Computed values

PET-MAD-S 1.6 (machine-learned potential) run on Sn2Sb2Te3S2 (space group Cm, monoclinic) finished: unit cell volume (18 atoms) = 574.5 Å³
SevenNet-l3i5 (machine-learned potential) run on HfTa2C3 (space group Immm) finished: volume of the unit cell = 139.4 Å³, number of formula units Z = 2
r²SCAN run on Mg4Cu5Zn (space group P4/mmm, tetragonal) finished: unit-cell volume = 145.9 Å³, number of formula units Z = 1
GGA-PBEsol run on Zn5HgSiO8 (space group Immm, orthorhombic) finished: unit cell volume (Z = 2) = 323.9 Å³, volume per atom = 10.80 Å³
r²SCAN run on NbZr3Ga2 (space group Fmm2, orthorhombic) finished: cell volume = 465.6 Å³, number of formula units Z = 4
BLYP run on A15 V3Pt (space group Pm-3n, cubic) finished: unit cell volume (8 atoms) = 116.0 Å³
GGA-PBEsol run on InSbTeSe (space group Ima2, orthorhombic) finished: cell volume V = 451.9 Å³, number of atoms in the cell = 16
r²SCAN+rVV10 run on MgMnF5 (space group P-1, triclinic) finished: cell volume V (Z = 2) = 170.2 Å³, volume per atom = 12.16 Å³
r²SCAN run on La5TlSeS3 (space group Cm, monoclinic) finished: unit-cell volume = 562.3 Å³, number of formula units Z = 2, volume per atom = 28.12 Å³
DFT-LDA run on Hf2SnSSe5 (space group P3m1, trigonal) finished: unit cell volume (Z = 1) = 211.8 Å³
r²SCAN+SOC run on Rh2Cu3Pt3 (space group C222, orthorhombic) finished: unit cell volume (16 atoms) = 217.9 Å³
HSE run on BaCdS2 (space group R-3m, rhombohedral) finished: conventional cell volume (hexagonal axes) = 467.9 Å³, number of atoms in the cell = 12, volume per atom = 38.99 Å³
r²SCAN run on Mg2Rh3Si (space group Cmmm, orthorhombic) finished: unit cell volume (24 atoms) = 330.5 Å³
r²SCAN run on YCoC (space group Cmcm, orthorhombic) finished: unit cell volume (Z = 4) = 194.0 Å³
GGA-PBE run on LaRuSi (space group P4/nmm) finished: unit cell volume = 129.9 Å³, number of formula units Z = 2, volume per atom = 21.65 Å³
GGA-PBEsol run on CdHgS2 (space group P3m1) finished: unit cell volume = 100.4 Å³, number of atoms in the cell = 4
SevenNet-l3i5+D3(BJ) (machine-learned potential) run on Ga4TeSe2S (space group P3m1) finished: volume of the conventional unit cell = 203.4 Å³, number of formula units Z = 1, volume per atom = 25.42 Å³
AM05 run on MoPt2Zn (space group P4/mmm) finished: unit cell volume (4 atoms) = 57.57 Å³, volume per atom = 14.39 Å³
GGA-PBEsol run on ZnSiN2 (space group P3m1) finished: volume of the conventional unit cell (4 atoms) = 41.80 Å³
PET-OMAD-S (machine-learned potential) run on Ca3NSb (space group Pm-3m, cubic) finished: volume of the unit cell = 110.7 Å³, number of formula units Z = 1
PET-OMAD-S (machine-learned potential) run on Au6SnGe (space group Pmm2, orthorhombic) finished: unit cell volume = 142.4 Å³, number of formula units Z = 1
r²SCAN run on Pr3Os4Ge13 (space group Pm-3n) finished: unit-cell volume (40 atoms) = 766.4 Å³, volume per atom = 19.16 Å³
GGA-PBEsol run on RhAg3Zn4 (space group P4/mmm, tetragonal) finished: unit cell volume = 116.9 Å³, number of formula units Z = 1, volume per atom = 14.62 Å³
GGA-PBEsol run on VHf2TaSi4 (space group Pmmm) finished: conventional cell volume (Z = 1) = 123.8 Å³